{"compound": "Al2ZnGeN4", "space_group": "Pmn21, #31", "method": "r2SCAN+rVV10, quasi-harmonic to first order", "axial thermal expansivity (1/c)(dc/dT) at 300 K from the r2SCAN meta-GGA [10⁻⁶/K]": 3.2}
{"compound": "Mg3HgS4", "space_group": "Cmmm", "method": "hybrid DFT (HSE06)", "electron effective mass m* [mₑ]": 0.24}
{"compound": "NiRaO2", "space_group": "Cmcm, #63", "method": "hybrid DFT (HSE06)", "calculated smallest valence-to-conduction band separation at the same k-point [eV]": 2.67, "calculated band gap including spin-orbit coupling [eV]": 2.67}
{"compound": "Al10MoW", "space_group": "P312, #149", "method": "PBEsol+DMFT", "highest long-lived on-site d-electron moment in the paramagnetic (PM) phase [μ_B]": 0.081, "maximum short-time (τ = 0) d-shell moment [μ_B]": 1.726, "quasiparticle mass enhancement": 1.032}
{"compound": "A15 Mo3Ge", "space_group": "Pm-3n", "system": "(100) surface, ending in Mo over Mo2Ge", "method": "DFT (r2SCAN)", "vacuum work function [eV]": 3.96}
{"compound": "Cu10HfSc", "space_group": "Pmmm, #47", "method": "DFT (r2SCAN)", "average QTAIM atomic volume of Sc [Å³]": 11.7, "average QTAIM atomic volume of Hf [Å³]": 15.0, "average QTAIM atomic volume of Cu [Å³]": 13.6}
{"compound": "La2ScAgO", "space_group": "P4/mmm", "method": "DFT (r2SCAN)", "unscreened Drude ħω_p [eV]": 3.62, "lowest unscreened intraband plasma energy over electric-field directions [eV]": 3.14, "lowest plasmon frequency [eV]": 11.49, "−ε_1/ε_2 at 633 nm": 0.27, "opaque-surface solar absorptance α_sol [%]": 44, "visible light transmittance of a 10 nm film [%]": 32}
{"compound": "PdAgF4", "space_group": "C2/m, #12", "method": "r2SCAN shifted to the HSE06 gap", "RI (long-wavelength limit)": 2.37, "optical permittivity ε_opt": 5.60, "RI at 589 nm": 3.75, "long-wavelength birefringence": 0.488, "birefringence at a wavelength of 589 nm": 2.074, "direct optical absorption onset E_onset at 1 μm⁻¹ [eV]": 1.60}
{"compound": "AlFe3C", "space_group": "R-3m, #166", "method": "DFT (r2SCAN)", "V/N [Å³ per atom]": 11.1}
{"compound": "InAuNi", "space_group": "Imma, #74", "system": "uniaxially strained by -0.8% along [010]", "method": "DFT (r2SCAN)", "V/N [Å³ per atom]": 18.3}
{"compound": "Al2NiO5", "space_group": "P21/m, #11", "method": "r2SCAN+U", "V/N [Å³ per atom]": 9.8}
{"compound": "Ag2GeSiS4", "space_group": "Pmn21, #31", "method": "DFT (r2SCAN)", "remark": "signs depend on the cell's orientation", "r51^ion [pm/V]": 8.83, "r13^ion [pm/V]": 0.64, "r42^ion [pm/V]": 0.76, "r33^ion [pm/V]": 0.35, "r23^ion [pm/V]": 0.32}